Calculated properties

When HfPtZn₂ (Cmcm, No. 63) is calculated with r²SCAN, the interband part of Im ε(ω) at a photon energy of 3 eV is 11 and the interband part of Im ε(ω) at a photon energy of 5 eV is 12.

We ran r²SCAN on Mo₂FeNi (P4/mmm, No. 123) and found that its interband part of Im ε(ω) at a photon energy of 0.5 eV is 90, its interband part of Im ε(ω) at a photon energy of 0.75 eV is 60, its interband part of Im ε(ω) at a photon energy of 1 eV is 50, its interband part of Im ε(ω) at a photon energy of 1.25 eV is 45, its interband part of Im ε(ω) at a photon energy of 1.5 eV is 37 and its interband part of Im ε(ω) at a photon energy of 2 eV is 30.

When Y₆GeSe₅ (C2/m, No. 12) is calculated with r²SCAN, the interband part of Im ε(ω) at a photon energy of 0.5 eV is 34, the interband part of Im ε(ω) at a photon energy of 0.75 eV is 8.3, the interband part of Im ε(ω) at a photon energy of 1 eV is 3.1, the interband part of Im ε(ω) at a photon energy of 1.25 eV is 1.7, the interband part of Im ε(ω) at a photon energy of 1.5 eV is 1.3 and the interband part of Im ε(ω) at a photon energy of 2 eV is 1.7.

When HfGa₂Al (I4̄m2, No. 119) is calculated with r²SCAN, the interband part of Im ε(ω) at a photon energy of 0.5 eV is 19, the interband part of Im ε(ω) at a photon energy of 0.75 eV is 13, the interband part of Im ε(ω) at a photon energy of 1 eV is 13, the interband part of Im ε(ω) at a photon energy of 1.25 eV is 11, the interband part of Im ε(ω) at a photon energy of 1.5 eV is 15 and the interband part of Im ε(ω) at a photon energy of 2 eV is 18.

We ran r²SCAN on RhPd3 (Pm-3m) and found that its interband part of Im ε(ω) at a photon energy of 0.5 eV is 76, its interband part of Im ε(ω) at a photon energy of 0.75 eV is 58, its interband part of Im ε(ω) at a photon energy of 1 eV is 44, its interband part of Im ε(ω) at a photon energy of 1.25 eV is 39, its interband part of Im ε(ω) at a photon energy of 1.5 eV is 31 and its interband part of Im ε(ω) at a photon energy of 2 eV is 22.

We ran r²SCAN on BaRhSn (C2/m, No. 12) and found that its interband part of Im ε(ω) at a photon energy of 3 eV is 8.9 and its interband part of Im ε(ω) at a photon energy of 5 eV is 5.6.

When Li₃NdSb₂ (P3̄m1, No. 164) is calculated with r²SCAN, the interband part of Im ε(ω) at a photon energy of 3 eV is 11 and the interband part of Im ε(ω) at a photon energy of 5 eV is 10.

We ran r²SCAN on Sc₈CSe₃S₄ (R3̄m, No. 166) and found that its interband part of Im ε(ω) at a photon energy of 0.5 eV is 32, its interband part of Im ε(ω) at a photon energy of 0.75 eV is 28, its interband part of Im ε(ω) at a photon energy of 1 eV is 21, its interband part of Im ε(ω) at a photon energy of 1.25 eV is 11, its interband part of Im ε(ω) at a photon energy of 1.5 eV is 7.9 and its interband part of Im ε(ω) at a photon energy of 2 eV is 4.7.

We ran r²SCAN on Zr₂Pd₃Cu (P4mm, No. 99) and found that its interband part of Im ε(ω) at a photon energy of 3 eV is 15 and its interband part of Im ε(ω) at a photon energy of 5 eV is 12.

When Sr₂Rh₅InB₂ (P4/mbm, No. 127) is calculated with r²SCAN, the interband part of Im ε(ω) at a photon energy of 0.5 eV is 78, the interband part of Im ε(ω) at a photon energy of 0.75 eV is 28, the interband part of Im ε(ω) at a photon energy of 1 eV is 18, the interband part of Im ε(ω) at a photon energy of 1.25 eV is 15, the interband part of Im ε(ω) at a photon energy of 1.5 eV is 16 and the interband part of Im ε(ω) at a photon energy of 2 eV is 14.

We ran r²SCAN on Ag₃Zn₈ (C2/m, No. 12) and found that its interband part of Im ε(ω) at a photon energy of 0.5 eV is 55, its interband part of Im ε(ω) at a photon energy of 0.75 eV is 55, its interband part of Im ε(ω) at a photon energy of 1 eV is 55, its interband part of Im ε(ω) at a photon energy of 1.25 eV is 40, its interband part of Im ε(ω) at a photon energy of 1.5 eV is 30 and its interband part of Im ε(ω) at a photon energy of 2 eV is 21.

When Ni₆BAs₂ (P6̄2m, No. 189) is calculated with r²SCAN, the interband part of Im ε(ω) at a photon energy of 3 eV is 14 and the interband part of Im ε(ω) at a photon energy of 5 eV is 8.1.

When YMg₆Ag₄ (P6̄m2, No. 187) is calculated with r²SCAN, the interband part of Im ε(ω) at a photon energy of 3 eV is 8.6 and the interband part of Im ε(ω) at a photon energy of 5 eV is 2.3.

When LaMgB₁₂ (P4/mmm, No. 123) is calculated with r²SCAN, the interband part of Im ε(ω) at a photon energy of 0.5 eV is 15, the interband part of Im ε(ω) at a photon energy of 0.75 eV is 5.5, the interband part of Im ε(ω) at a photon energy of 1 eV is 5.5, the interband part of Im ε(ω) at a photon energy of 1.25 eV is 3.8, the interband part of Im ε(ω) at a photon energy of 1.5 eV is 2.2 and the interband part of Im ε(ω) at a photon energy of 2 eV is 1.3.

We ran r²SCAN on Ag₂TeSe₃ (Immm, No. 71) and found that its interband part of Im ε(ω) at a photon energy of 3 eV is 9.3 and its interband part of Im ε(ω) at a photon energy of 5 eV is 5.2.

We ran r²SCAN on Li₂La₂Ge₃ (Cmcm, No. 63) and found that its interband part of Im ε(ω) at a photon energy of 0.5 eV is 34, its interband part of Im ε(ω) at a photon energy of 0.75 eV is 20, its interband part of Im ε(ω) at a photon energy of 1 eV is 14, its interband part of Im ε(ω) at a photon energy of 1.25 eV is 13, its interband part of Im ε(ω) at a photon energy of 1.5 eV is 15 and its interband part of Im ε(ω) at a photon energy of 2 eV is 18.

We ran r²SCAN on CaAg₄Al₂ (I4/mmm, No. 139) and found that its interband part of Im ε(ω) at a photon energy of 0.5 eV is 65, its interband part of Im ε(ω) at a photon energy of 0.75 eV is 56, its interband part of Im ε(ω) at a photon energy of 1 eV is 29, its interband part of Im ε(ω) at a photon energy of 1.25 eV is 22, its interband part of Im ε(ω) at a photon energy of 1.5 eV is 24 and its interband part of Im ε(ω) at a photon energy of 2 eV is 16.

When YZrAg₆ (Pmm2, No. 25) is calculated with r²SCAN, the interband part of Im ε(ω) at a photon energy of 3 eV is 9.1 and the interband part of Im ε(ω) at a photon energy of 5 eV is 8.2.

When Hf6ZnAs2 (P-62m) is calculated with r²SCAN, the interband part of Im ε(ω) at a photon energy of 3 eV is 13 and the interband part of Im ε(ω) at a photon energy of 5 eV is 12.

When Sr₂Zn₅Sn₃ (Ibam, No. 72) is calculated with r²SCAN, the interband part of Im ε(ω) at a photon energy of 0.5 eV is 64, the interband part of Im ε(ω) at a photon energy of 0.75 eV is 36, the interband part of Im ε(ω) at a photon energy of 1 eV is 22, the interband part of Im ε(ω) at a photon energy of 1.25 eV is 18, the interband part of Im ε(ω) at a photon energy of 1.5 eV is 21 and the interband part of Im ε(ω) at a photon energy of 2 eV is 27.

We ran r²SCAN on ZrCuSi (I4/mmm, No. 139) and found that its interband part of Im ε(ω) at a photon energy of 0.5 eV is 33, its interband part of Im ε(ω) at a photon energy of 0.75 eV is 21, its interband part of Im ε(ω) at a photon energy of 1 eV is 15, its interband part of Im ε(ω) at a photon energy of 1.25 eV is 11, its interband part of Im ε(ω) at a photon energy of 1.5 eV is 15 and its interband part of Im ε(ω) at a photon energy of 2 eV is 18.

When MgSb2 (Immm) is calculated with r²SCAN+rVV10, the interband part of Im ε(ω) at a photon energy of 3 eV is 16 and the interband part of Im ε(ω) at a photon energy of 5 eV is 5.7.

We ran r²SCAN on Sc₅AgGa₂ (I4/mcm, No. 140) and found that its interband part of Im ε(ω) at a photon energy of 3 eV is 8.5 and its interband part of Im ε(ω) at a photon energy of 5 eV is 6.0.

We ran r²SCAN on LaZnSi (I4̄m2, No. 119) and found that its interband part of Im ε(ω) at a photon energy of 3 eV is 13 and its interband part of Im ε(ω) at a photon energy of 5 eV is 8.9.